- In2AlSb2As in P3m1: DFT-LDA ΔEf -0.14 eV per atom
- C4H16In2N2S7Sb2 in C2/c, No. 15: r2SCAN+rVV10 ΔEf -0.33 eV per atom
- Sn3GeC10 in R3m, No. 160: GGA-PBEsol ΔEf 1.27 eV per atom
- Ni2(SeO3)F2 in Pnma: r2SCAN+U ΔEf -1.58 eV per atom
- LiLuCaS3 in C2/m, No. 12: r²SCAN ΔEf -2.20 eV per atom
- Pd4Ca3Ge2 in C2/m, No. 12: r²SCAN ΔEf -0.75 eV per atom
- Pt6NiCo in P4/mmm, No. 123: r²SCAN ΔEf -0.11 eV per atom
- ZrHfC in C2/m, No. 12: r²SCAN ΔEf -0.72 eV per atom
- monoclinic boron trisulfide in P21/c, No. 14: GGA-PBEsol ΔEf -0.39 eV per atom [experiment: formation enthalpy -60.3 kcal/mol (298.15 K, crystalline)]
- WTe2O7 in Pmn21, No. 31: r2SCAN+D4 ΔEf -1.53 eV per atom
- CuBi2YO6 in Pbca, No. 61, spin-paired calculation: r2SCAN+rVV10 ΔEf -1.79 eV per atom
- PuSrO4 in C2/m, No. 12: r²SCAN ΔEf -2.95 eV per atom
- VCrF7 in P-1, No. 2: r2SCAN+U+rVV10 ΔEf -3.00 eV per atom
- IrFe2Ta in P4/mmm, No. 123: r²SCAN ΔEf -0.23 eV per atom
- MnVTa in Imma, No. 74: r²SCAN ΔEf -0.17 eV per atom
- Al3P2As in Cm, No. 8: HSE (remark: doubtful: it includes the strain energy of another functional's geometry) ΔEf -0.69 eV per atom
- FeNa3H7 in P42/mnm, No. 136: r²SCAN ΔEf -0.22 eV per atom
- GaNi2Cr in Pm-3m, No. 221: r²SCAN (remark: not the ground state; doubtful: it includes the strain energy of another functional's geometry) ΔEf -0.12 eV per atom
- Ca2SiTe4 in Imma, No. 74, ordered Imma structure with 62% unlike-atom pairs: HSE (remark: doubtful: it includes the strain energy of another functional's geometry) ΔEf -0.64 eV per atom
- YCoSi3 in Cmmm: r²SCAN ΔEf -0.62 eV per atom
- MnZnCl6 in P-31m, No. 162: r2SCAN+U+rVV10 ΔEf -1.06 eV per atom
- LaMgON in Pca21: r²SCAN ΔEf -2.17 eV per atom
- Al2ScSi2 in P-3m1, No. 164: HSE (remark: doubtful: it includes the strain energy of another functional's geometry) ΔEf -0.33 eV per atom
- BaTlIO6 in P312, No. 149: HSE ΔEf -1.06 eV per atom
- Zn2CdMgTe4 in P3m1, No. 156: HSE ΔEf -0.69 eV per atom
- Heusler AlMnIr2: r²SCAN ΔEf -0.75 eV per atom
- SrPbAs in Cmcm: GGA-PBEsol ΔEf -0.58 eV per atom
- W3IrO8 in Immm, No. 71: r²SCAN ΔEf -1.74 eV per atom
- Pd6MgSc in P4/mmm, No. 123: r²SCAN ΔEf -0.66 eV per atom
- CoV2H6 in Immm, No. 71: r²SCAN ΔEf -0.14 eV per atom
- La5CaS8 in I-4, No. 82: r²SCAN ΔEf -2.48 eV per atom
- Zr28Ti8In9Pb3C20Bi8As in P3m1: r²SCAN ΔEf -0.73 eV per atom